First-principles data

Q: What does DFT (r2SCAN) give for KNb(BO3)2 [R-3]?
A: The net magnetisation is 0.00 μB per formula unit.

Task: estimate the hybrid DFT (HSE06) result for Na$_3$Lu$_4$AgO$_8$ [R$\bar{3}$m, #166].
Answer: net magnetisation 0.00 μB per formula unit

Task: estimate the DFT (r2SCAN) result for LiGaH4 [Pnma].
Answer: net magnetisation 0.00 μB per formula unit

Task: estimate the DFT (r2SCAN) result for Na$_4$CaP$_6$O$_{18}$ [C2/c, #15].
Answer: net magnetisation 0.00 μB per formula unit

Task: estimate the DFT (PBEsol) result for Hf$_4$ReZn$_3$ [Pmmm, #47].
Answer: net magnetisation 0.00 μB per formula unit

Q: What does DFT (r2SCAN) give for Rh$_2$Pd$_3$Pt$_2$ [P$\bar{1}$, #2]?
A: The net magnetisation is 4.51 μB per formula unit.

Q: What does DFT (r2SCAN) give for NbOsB [Pbam, #55]?
A: The net magnetisation is 0.00 μB per formula unit.

Q: What does SCAN+rVV10 give for MgTiFe$_4$ [F$\bar{4}$3m, #216] (remark: doubtful)?
A: The net magnetisation is 6.56 μB per formula unit.

Q: What does HSEsol give for Ba15EuNi16O32 [Pm] (remark: the magnetic order is undecided)?
A: The net magnetisation is 7.00 μB per formula unit.

Q: What does DFT (LDA) give for Rb$_3$CrTe$_4$ [I$\bar{4}$3m, #217] (remark: another spin order may be lower)?
A: The net magnetisation is 1.01 μB per formula unit.

Task: estimate the DFT (r2SCAN) result for Fe$_2$ZnSi [P4/mmm, #123] (remark: another spin order may be lower).
Answer: net magnetisation 3.97 μB per formula unit

Task: estimate the DFT (PBE) result for Mn2NiZn [P4/mmm] (remark: another spin order may be lower).
Answer: net magnetisation 7.24 μB per formula unit

Task: estimate the DFT (r2SCAN) result for HoPd2Al3 [#191] (remark: 4f moments left out).
Answer: net magnetisation 0.00 μB per formula unit

Q: What does hybrid DFT (HSE06) give for LaFeO3 [Imma] (remark: other calculations of this phase find no net moment)?
A: The net magnetisation is 5.0 μB per formula unit.

Q: What does r²SCAN+rVV10 give for BaGd$_2$Cl$_8$ [C2/m, #12]?
A: The net magnetisation is 14.00 μB per formula unit.

Q: What does B3LYP give for NaLiAlBTe4 [I-4]?
A: The net magnetisation is 0.00 μB per formula unit.

Task: estimate the hybrid DFT (HSE06) result for Li$_{24}$Nb$_7$SbO$_{32}$ [R3m, #160].
Answer: net magnetisation 0.00 μB per formula unit

Task: estimate the DFT (PBEsol) result for GdP [Fm$\bar{3}$m, #225] (remark: other calculations of this phase find no net moment).
Answer: net magnetisation 7.0 μB per formula unit

Task: estimate the vdW-DF-cx result for MnGaGe [Fmmm, #69] (remark: doubtful: the result may owe much to the strain of another method's geometry; another spin order may be lower).
Answer: net magnetisation 2.18 μB per formula unit

Task: estimate the DFT (r2SCAN) result for IrZnAl$_2$ [P4$_2$/mnm, #136].
Answer: net magnetisation 0.00 μB per formula unit

Task: estimate the DFT (r2SCAN) result for Sc$_{12}$Ni$_6$Bi [Im$\bar{3}$, #204].
Answer: net magnetisation 0.00 μB per formula unit

Task: estimate the HSE06+D3 result for Cr$_2$SiO$_4$ [Fddd, #70] (remark: D3 may have made this false; in its own antiferromagnetic order).
Answer: net magnetisation 0.00 μB per formula unit

Q: What does DFT (PBEsol) give for Nb3VO6 [P6322] (remark: another spin order may be lower)?
A: The net magnetisation is 2.00 μB per formula unit.

Q: What does r²SCAN+U+rVV10 give for RbTl2WCl8 [P2/m]?
A: The net magnetisation is 0.00 μB per formula unit.

Task: estimate the PBEsol+SOC result for MnBeZn$_2$O$_4$ [I$\bar{4}$2m, #121] (remark: another spin order may be lower).
Answer: net magnetisation 5.00 μB per formula unit

Task: estimate the DFT (r2SCAN) result for CoPt$_3$ [P6$_3$/mmc, #194] (remark: the magnetic order is undecided).
Answer: net magnetisation 3.25 μB per formula unit

Task: estimate the r²SCAN+rVV10 result for PbPaCl6 [P-31c].
Answer: net magnetisation 1.00 μB per formula unit

Q: What does DFT (r2SCAN) give for ZrNiSi [Pnma, #62]?
A: The net magnetisation is 0.00 μB per formula unit.

Task: estimate the hybrid DFT (HSE06) result for CdAlSbS [I2$_1$2$_1$2$_1$, #24].
Answer: net magnetisation 0.00 μB per formula unit

Task: estimate the r²SCAN+rVV10 result for Pb$_2$BrCl$_3$ [R3m, #160].
Answer: net magnetisation 0.00 μB per formula unit

Q: What does HSE06+D3 give for CuInGeSe$_4$ [I$\bar{4}$, #82]?
A: The net magnetisation is 0.00 μB per formula unit.

Q: What does DFT (r2SCAN) give for Mn$_5$Ga$_2$Al [I4/mmm, #139] (remark: not the ground state; doubtful: it relaxed to a cell whose proportions differ from the given one's by over 8%)?
A: The net magnetisation is 16.07 μB per formula unit.